{"formula": "HfAu₄Zn", "sg": "P1̄, #2", "xc": "DFT-PBEsol", "volume of the conventional unit cell [Å³]": 102.3, "number of atoms in the cell": 6}
{"formula": "Pb₃SiO₅", "sg": "I4/mcm, #140", "xc": "hybrid DFT (HSE06)", "cell volume [Å³]": 540.0, "number of atoms in the cell": 36}
{"formula": "TlSr₂LaO₄", "sg": "P4/mmm, #123", "xc": "DFT (r2SCAN)", "volume of the unit cell [Å³]": 140.6, "number of formula units Z": 1, "volume per atom [Å³]": 17.57}
{"formula": "BaNdBi6", "sg": "Fm-3m", "xc": "r2SCAN+rVV10", "unit cell volume [Å³]": 1016, "number of atoms in the cell": 32, "volume per atom [Å³]": 31.74}
{"formula": "zirconium germanate (ZrGeO₄)", "sg": "Cmmm, #65", "xc": "PBE+U", "unit-cell volume (Z = 2) [Å³]": 137.5, "volume per atom [Å³]": 11.46}
{"formula": "rhombohedral perovskite lanthanum gallate", "xc": "MACE-MPA-0 (machine-learned potential)", "cell volume (hexagonal axes, Z = 6) [Å³]": 363.9}
{"formula": "In₇Al", "sg": "Fm3̄m, #225", "xc": "r2SCAN-L", "unit cell volume [Å³]": 825.3, "number of formula units Z": 4, "volume per atom [Å³]": 25.79}
{"formula": "MgMnFeF6", "sg": "P42nm", "xc": "r2SCAN+U", "conventional cell volume [Å³]": 217.4, "number of formula units Z": 2}
{"formula": "Y₄Sc₃AlN₈", "sg": "P2/m, #10", "xc": "DFT-PBEsol", "volume of the unit cell (16 atoms) [Å³]": 198.4, "volume per atom [Å³]": 12.40}
{"formula": "B3 zirconium carbide", "xc": "DFT-PBEsol", "unit cell volume [Å³]": 128.7, "number of formula units Z": 4}
{"formula": "KSn₂Br₅", "sg": "I4/mcm, #140", "xc": "r2SCAN+rVV10", "conventional cell volume (Z = 4) [Å³]": 984.6, "volume per atom [Å³]": 30.77}
{"formula": "TiCo₃", "sg": "R3̄m, #166", "xc": "MACE-MPA-0 (machine-learned potential)", "conventional cell volume (hexagonal axes, 12 atoms) [Å³]": 140.0}